Computed values

Calculations on p-type carriers in CdZn<sub>4</sub>Se<sub>5</sub> (R3m) with r2SCAN with spin–orbit coupling yield a maximum PF/τ at 600 K with a Seebeck coefficient of at least 100 μV/K in magnitude of 7.8 ×10¹⁰ W/(m K² s).
With HSE06 with spin–orbit coupling, we obtain for electrons as charge carriers in PbZrO<sub>4</sub> (I4<sub>1</sub>/a) a (S²σ/τ)_max at room temperature of 2.7 ×10¹⁰ W/(m K² s), a (S²σ/τ)_max at T = 600 K of 7.3 ×10¹⁰ W/(m K² s) and a (S²σ/τ)_max at T = 900 K of 16 ×10¹⁰ W/(m K² s).
With HSE06 with spin–orbit coupling, we obtain for p-type carriers in Ba<sub>4</sub>Te<sub>3</sub>Se (Cmmm) a (S²σ/τ)_max at room temperature of 6.5 ×10¹⁰ W/(m K² s), a (S²σ/τ)_max at T = 600 K of 20 ×10¹⁰ W/(m K² s) and a (S²σ/τ)_max at T = 900 K of 34 ×10¹⁰ W/(m K² s).
With r2SCAN with spin–orbit coupling, we obtain for p-type carriers in RhSiTe (P2<sub>1</sub>/c) (remark: The undoped crystal's own electrons and holes change the coefficient by 10 μV/K or more up to 10¹⁸ per cm³ at 600 K and up to 10¹⁹ at 900 K, and the second set's often at heavier doping and lower temperature too. Those values hang on the gap, and on giving electrons and holes the same relaxation time. r2SCAN usually makes a gap too narrow. HSE06 gives these bands a gap of 0.95 eV) a maximum PF/τ at room temperature with a Seebeck coefficient of at least 100 μV/K in magnitude of 24 ×10¹⁰ W/(m K² s).
With r2SCAN with spin–orbit coupling, we obtain for electrons as charge carriers in ZnGeF<sub>6</sub> (zinc hexafluorogermanate) (R-3) a (S²σ/τ)_max at room temperature of 3.1 ×10¹⁰ W/(m K² s), a (S²σ/τ)_max at T = 600 K of 8.6 ×10¹⁰ W/(m K² s) and a (S²σ/τ)_max at T = 900 K of 16 ×10¹⁰ W/(m K² s).
With r2SCAN with spin–orbit coupling, we obtain for p-type carriers in Ca<sub>3</sub>AlAs<sub>3</sub> (Pnma) (remark: The undoped crystal's own electrons and holes change the coefficient by 10 μV/K or more up to 10¹⁸ per cm³ at 900 K, and the second set's often at heavier doping and lower temperature too. Those values hang on the gap, and on giving electrons and holes the same relaxation time. r2SCAN usually makes a gap too narrow. HSE06 gives these bands a gap of 1.26 eV) a maximum PF/τ at room temperature with a Seebeck coefficient of at least 100 μV/K in magnitude of 3.8 ×10¹⁰ W/(m K² s).
With r2SCAN with spin–orbit coupling, we obtain for p-type carriers in CaZnO<sub>2</sub> (Pnma) a (S²σ/τ)_max at room temperature of 26 ×10¹⁰ W/(m K² s), a (S²σ/τ)_max at T = 600 K of 51 ×10¹⁰ W/(m K² s) and a (S²σ/τ)_max at T = 900 K of 65 ×10¹⁰ W/(m K² s).
Calculations on electrons as charge carriers in Cd(C<sub>4</sub>H<sub>3</sub>N<sub>2</sub>Cl)<sub>2</sub>(SCN)<sub>2</sub> (P-1) with HSE06 with spin–orbit coupling yield a (S²σ/τ)_max at room temperature of 6.0 ×10¹⁰ W/(m K² s), a (S²σ/τ)_max at T = 600 K of 11 ×10¹⁰ W/(m K² s) and a (S²σ/τ)_max at T = 900 K of 13 ×10¹⁰ W/(m K² s).
With HSE06 with spin–orbit coupling, we obtain for electrons as charge carriers in Ba<sub>2</sub>La<sub>2</sub>ZnW<sub>2</sub>O<sub>12</sub> (R-3) a (S²σ/τ)_max at room temperature of 13 ×10¹⁰ W/(m K² s), a (S²σ/τ)_max at T = 600 K of 12 ×10¹⁰ W/(m K² s) and a (S²σ/τ)_max at T = 900 K of 11 ×10¹⁰ W/(m K² s).
Calculations on p-type carriers in Cu<sub>2</sub>BeGeS<sub>4</sub> (I-42m) with r2SCAN with spin–orbit coupling (remark: The undoped crystal's own electrons and holes change the coefficient by 10 μV/K or more up to 10¹⁸ per cm³ at 600 K and up to 10¹⁹ at 900 K, and the second set's often at heavier doping and lower temperature too. Those values, of which some even have their sign reversed, hang on the gap, and on giving electrons and holes the same relaxation time. r2SCAN usually makes a gap too narrow. HSE06 gives these bands a gap of 1.53 eV) yield a (S²σ/τ)_max at room temperature of 9.5 ×10¹⁰ W/(m K² s), a (S²σ/τ)_max at T = 600 K of 30 ×10¹⁰ W/(m K² s) and a (S²σ/τ)_max at T = 900 K of 55 ×10¹⁰ W/(m K² s).
With HSE06 with spin–orbit coupling, we obtain for electrons as charge carriers in ThTi<sub>2</sub>O<sub>6</sub> (thorium titanate) (C2/c) a (S²σ/τ)_max at room temperature of 15 ×10¹⁰ W/(m K² s), a (S²σ/τ)_max at T = 600 K of 17 ×10¹⁰ W/(m K² s) and a (S²σ/τ)_max at T = 900 K of 17 ×10¹⁰ W/(m K² s).
Calculations on holes in Pb3Zr2TiO9 (Cm) with HSE06 with spin–orbit coupling yield a (S²σ/τ)_max at room temperature of 11 ×10¹⁰ W/(m K² s), a (S²σ/τ)_max at T = 600 K of 27 ×10¹⁰ W/(m K² s) and a (S²σ/τ)_max at T = 900 K of 40 ×10¹⁰ W/(m K² s).
With r2SCAN with spin–orbit coupling, we obtain for electrons in CaP2 (P21/c) (remark: The undoped crystal's own electrons and holes change the coefficient by 10 μV/K or more up to 10¹⁸ per cm³ at 900 K, and the second set's often at heavier doping and lower temperature too. Those values hang on the gap, and on giving electrons and holes the same relaxation time. r2SCAN usually makes a gap too narrow. HSE06 gives these bands a gap of 1.52 eV) a (S²σ/τ)_max at room temperature of 10 ×10¹⁰ W/(m K² s), a (S²σ/τ)_max at T = 600 K of 28 ×10¹⁰ W/(m K² s) and a (S²σ/τ)_max at T = 900 K of 43 ×10¹⁰ W/(m K² s).
With HSE06 with spin–orbit coupling, we obtain for electrons in CaCu2O4 (Pmna) a (S²σ/τ)_max at room temperature of 27 ×10¹⁰ W/(m K² s), a (S²σ/τ)_max at T = 600 K of 48 ×10¹⁰ W/(m K² s) and a (S²σ/τ)_max at T = 900 K of 59 ×10¹⁰ W/(m K² s).
Calculations on p-type carriers in tetragonal RbK2PdF5 (P4/mbm) with HSE06 with spin–orbit coupling (remark: The holes are so heavy that they may hop rather than move in bands, which the calculation assumes) yield a (S²σ/τ)_max at room temperature of 6.0 ×10¹⁰ W/(m K² s), a (S²σ/τ)_max at T = 600 K of 3.8 ×10¹⁰ W/(m K² s) and a (S²σ/τ)_max at T = 900 K of 2.8 ×10¹⁰ W/(m K² s).
Calculations on electrons as charge carriers in chalcopyrite CdSnSb<sub>2</sub> with r2SCAN with spin–orbit coupling (remark: The undoped crystal's own electrons and holes change the coefficient by 10 μV/K or more up to 10¹⁸ per cm³ at 300 K, up to 10¹⁹ at 600 K and up to 10¹⁹ at 900 K, and the second set's often at heavier doping and lower temperature too. Those values hang on the gap, and on giving electrons and holes the same relaxation time. r2SCAN usually makes a gap too narrow) yield a (S²σ/τ)_max at room temperature of 11 ×10¹⁰ W/(m K² s), a (S²σ/τ)_max at T = 600 K of 36 ×10¹⁰ W/(m K² s) and a (S²σ/τ)_max at T = 900 K of 62 ×10¹⁰ W/(m K² s).
With HSE06 with spin–orbit coupling, we obtain for holes in SrBi2F8 (C2/m) a (S²σ/τ)_max at room temperature of 10 ×10¹⁰ W/(m K² s), a (S²σ/τ)_max at T = 600 K of 20 ×10¹⁰ W/(m K² s) and a (S²σ/τ)_max at T = 900 K of 26 ×10¹⁰ W/(m K² s).
With HSE06 with spin–orbit coupling, we obtain for p-type carriers in ThSe<sub>2</sub> (thorium diselenide) (Pnma) a maximum PF/τ at room temperature with a Seebeck coefficient of at least 100 μV/K in magnitude of 6.5 ×10¹⁰ W/(m K² s).
With r2SCAN with spin–orbit coupling, we obtain for holes in MgHfF6 (Fm-3m) a (S²σ/τ)_max at room temperature of 36 ×10¹⁰ W/(m K² s), a (S²σ/τ)_max at T = 600 K of 49 ×10¹⁰ W/(m K² s) and a (S²σ/τ)_max at T = 900 K of 52 ×10¹⁰ W/(m K² s).
Calculations on electrons as charge carriers in Tl<sub>3</sub>SbS<sub>4</sub> (P-1) with HSE06 with spin–orbit coupling yield a (S²σ/τ)_max at room temperature of 4.8 ×10¹⁰ W/(m K² s), a (S²σ/τ)_max at T = 600 K of 14 ×10¹⁰ W/(m K² s) and a (S²σ/τ)_max at T = 900 K of 22 ×10¹⁰ W/(m K² s).
With HSE06 with spin–orbit coupling, we obtain for p-type carriers in Li<sub>2</sub>CuAs (P6<sub>3</sub>/mmc) a (S²σ/τ)_max at room temperature of 8.1 ×10¹⁰ W/(m K² s), a (S²σ/τ)_max at T = 600 K of 23 ×10¹⁰ W/(m K² s) and a (S²σ/τ)_max at T = 900 K of 39 ×10¹⁰ W/(m K² s).
With r2SCAN with spin–orbit coupling, we obtain for p-type carriers in TlDyTe<sub>2</sub> (R-3m) (remark: The undoped crystal's own electrons and holes change the coefficient by 10 μV/K or more up to 10¹⁸ per cm³ at 900 K, and the second set's often at heavier doping and lower temperature too. Those values hang on the gap, and on giving electrons and holes the same relaxation time. r2SCAN usually makes a gap too narrow. In the DFT code and without spin-orbit coupling, HSE06 gives these bands a gap of 0.95 eV) a (S²σ/τ)_max at room temperature of 1.8 ×10¹⁰ W/(m K² s), a (S²σ/τ)_max at T = 600 K of 4.9 ×10¹⁰ W/(m K² s) and a (S²σ/τ)_max at T = 900 K of 9.0 ×10¹⁰ W/(m K² s).
With HSE06 with spin–orbit coupling, we obtain for electrons in InAlSb2 (P-4m2) a (S²σ/τ)_max at room temperature of 12 ×10¹⁰ W/(m K² s), a (S²σ/τ)_max at T = 600 K of 48 ×10¹⁰ W/(m K² s) and a (S²σ/τ)_max at T = 900 K of 100 ×10¹⁰ W/(m K² s).
Calculations on electrons in In2TeSe (P-6m2) with r2SCAN with spin–orbit coupling (remark: The undoped crystal's own electrons and holes change the coefficient by 10 μV/K or more up to 10¹⁸ per cm³ at 600 K and up to 10¹⁹ at 900 K, and the second set's often at heavier doping and lower temperature too. Those values hang on the gap, and on giving electrons and holes the same relaxation time. r2SCAN usually makes a gap too narrow. HSE06 gives these bands a gap of 0.59 eV) yield a maximum PF/τ at 900 K with a Seebeck coefficient of at least 100 μV/K in magnitude of 5.5 ×10¹⁰ W/(m K² s).